Computed values

- cubic gold lead bismuth antimonide Au4Pb4Bi3Sb [P-43m, #215]: r2SCAN cell volume (12 atoms) 340.1 Å³
- Li2MoO3(TeO3) [P21/c]: PBE cell volume (40 atoms) 509.2 Å³
- tetragonal LuScCuGa intermetallic [P4/nmm, #129]: PBEsol cell volume (Z = 2) 147.7 Å³, volume per atom 18.46 Å³
- tetragonal yttrium scandium indium nitride YSc2In2N5 [I4mm, #107]: PBE cell volume 257.3 Å³, number of formula units Z 2
- rhombohedral lead zirconium oxide PbZrO3 [R-3, #148]: r2SCAN (remark: doubtful: two programs disagree under PBEsol) cell volume (hexagonal axes, Z = 6) 517.3 Å³
- trigonal Cd5PbSe4Te2 [P3m1, #156]: PET-OMat-S (machine-learned potential) cell volume 404.8 Å³, number of formula units Z 1
- Ni5Pd2 [Ibam]: r2SCAN cell volume 340.8 Å³, number of formula units Z 4
- Cd3S2Se [R3m]: HSE06 cell volume (hexagonal axes, 36 atoms) 958.3 Å³